| crystal | space group | theory | result |
|---|---|---|---|
| HfNbSb | I4/mmm | r2SCAN | unit cell volume (Z = 4) 250.6 Å³ |
| Al4Si2O8(OH)F3 | Pc | r2SCAN | cell volume 345.8 Å³; number of formula units Z 2 |
| copper antimony diselenide (CuSbSe₂) | Pm | r²SCAN+rVV10 | unit-cell volume (4 atoms) 98.76 Å³ |
| InAlAsSb | Pmn2₁ | PET-OMAD-S (machine-learned potential) | unit-cell volume 228.2 Å³; number of formula units Z 2 |
| Sn₂SSe | R3̄m | MACE-MPA-0 (machine-learned potential) | volume of the conventional unit cell (hexagonal axes) 317.3 Å³; number of formula units Z 3 |
| VCuBe₄ | P3̄m1 | r2SCAN | volume of the conventional unit cell 111.4 Å³; number of atoms in the cell 12 |
| filled skutterudite CeFe4P12 | Im-3 | revTPSS | unit cell volume 458.7 Å³; number of formula units Z 2 |
| Ag₆InPb | P4/mmm | PET-OMAD-S (machine-learned potential) | conventional cell volume 148.2 Å³; number of formula units Z 1 |